Calculated properties

When lutetium tantalate (LuTaO$_4$) (P-4m2) is calculated with PBE, the volume of the unit cell (Z = 1) is 69.00 Å³ and the volume per atom is 11.50 Å³.

When Si$_2$CGe (C2/m) is calculated with BLYP (remark: doubtful: a label or description may not fit the structure that was computed), the volume of the unit cell (Z = 2) is 147.6 Å³ and the volume per atom is 18.45 Å³.

When VTiB$_2$C (R-3m) is calculated with r2SCAN, the volume of the unit cell (hexagonal axes, Z = 12) is 520.8 Å³.

When Sn$_8$In$_7$Sc$_5$ (P4/m) is calculated with r2SCAN, the volume of the unit cell (20 atoms) is 472.4 Å³ and the volume per atom is 23.62 Å³.

When Cu$_3$La$_3$Sb$_4$ (R-3m) is calculated with r2SCAN+rVV10, the volume of the unit cell (hexagonal axes, Z = 3) is 772.2 Å³.

When Na2AgAsS4 (I-4) is calculated with r2SCAN+rVV10, the volume of the unit cell (Z = 2) is 361.9 Å³.

When Ge$_2$TeSe (R-3m) is calculated with r2SCAN, the volume of the unit cell (hexagonal axes) is 292.6 Å³ and the number of formula units Z is 3.

We ran r2SCAN0 on MnAl7Nb8O31F (Pm) and found that its volume of the unit cell (48 atoms) is 565.4 Å³.

We ran MACE-MPA-0 (machine-learned potential) on PtNiCo$_4$W$_2$ (Cmmm) and found that its volume of the unit cell (Z = 2) is 198.4 Å³ and its volume per atom is 12.40 Å³.

When FeMoP$_2$ (P-3m1) is calculated with SCAN, the volume of the unit cell (4 atoms) is 52.00 Å³.

When BSeBr (Pnma) is calculated with r2SCAN+rVV10, the volume of the unit cell is 308.8 Å³ and the number of atoms in the cell is 12.

When IrScAs (Pnma) is calculated with r2SCAN, the volume of the unit cell is 197.2 Å³ and the number of atoms in the cell is 12.

When nickel(II) oxide (NiO) (P6$_3$/mmc) is calculated with r2SCAN, the volume of the unit cell (12 atoms) is 108.6 Å³ and the volume per atom is 9.050 Å³.

We ran MACE-MPA-0 (machine-learned potential) on AlAuPd$_4$ (P-1) and found that its volume of the unit cell is 93.13 Å³ and its number of formula units Z is 1.

We ran r2SCAN+rVV10 on GaMg$_2$CuTe$_4$ (I-42m) and found that its volume of the unit cell (Z = 2) is 481.1 Å³ and its volume per atom is 30.07 Å³.

When rock-salt SrSe (Fm-3m) is calculated with rSCAN, the volume of the unit cell is 246.2 Å³, the number of atoms in the cell is 8 and the volume per atom is 30.77 Å³.

We ran r2SCAN on Ga$_5$AlB$_6$O$_{18}$ (P-3) and found that its volume of the unit cell is 253.8 Å³ and its number of formula units Z is 1.

We ran SCAN on NiAs-type aluminum arsenide and found that its volume of the unit cell is 72.12 Å³, its number of atoms in the cell is 4 and its volume per atom is 18.03 Å³.

We ran r2SCAN+rVV10 on C$_4$H$_2$O$_4$N$_2$ (P2$_1$/c) and found that its volume of the unit cell is 226.6 Å³, its number of atoms in the cell is 24 and its volume per atom is 9.440 Å³.

We ran vdW-DF2 on monoclinic germanium phosphide and found that its volume of the unit cell (24 atoms) is 590.6 Å³ and its volume per atom is 24.61 Å³.

When InNi$_2$Zr$_2$ (P4$_2$/mnm) is calculated with r2SCAN, the volume of the unit cell (20 atoms) is 342.2 Å³.

When Ta$_2$Y$_5$O$_{12}$ (C2/m) is calculated with r2SCAN, the volume of the unit cell is 509.6 Å³ and the number of formula units Z is 2.

We ran CHGNet 0.3.0 (machine-learned potential) on WMnO4 (P2/c, #13) and found that its volume of the unit cell is 146.9 Å³ and its number of atoms in the cell is 12.

We ran r2SCAN on IrNaSe$_2$ (R-3m) and found that its volume of the unit cell (hexagonal axes, 12 atoms) is 245.5 Å³.

We ran PET-OMAD-S (machine-learned potential) on VInSr$_2$O$_6$ (Fm-3m) and found that its volume of the unit cell is 500.3 Å³ and its number of formula units Z is 4.

We ran r2SCAN on AlNi$_2$Er$_2$ (Immm) and found that its volume of the unit cell is 179.9 Å³, its number of formula units Z is 2 and its volume per atom is 17.99 Å³.

We ran r2SCAN+rVV10 on Hf$_2$Te (C2/m) and found that its volume of the unit cell is 568.6 Å³, its number of formula units Z is 8 and its volume per atom is 23.69 Å³.

We ran r2SCAN on B$_4$N$_3$As (Amm2) and found that its volume of the unit cell is 125.1 Å³ and its number of atoms in the cell is 16.

We ran r2SCAN on ZrCu$_4$O$_4$ (P-1) and found that its volume of the unit cell (Z = 8) is 795.6 Å³.

We ran r2SCAN on CrTi$_8$ (I4/mmm) and found that its volume of the unit cell is 297.8 Å³ and its number of formula units Z is 2.

When Na2TaNbO6 (R3) is calculated with PBE, the volume of the unit cell (hexagonal axes) is 368.2 Å³, the number of formula units Z is 3 and the volume per atom is 12.27 Å³.

We ran HSEsol on Cd$_{23}$Mg$_8$SrSe$_{32}$ (P-42m) and found that its volume of the unit cell (64 atoms) is 1777 Å³.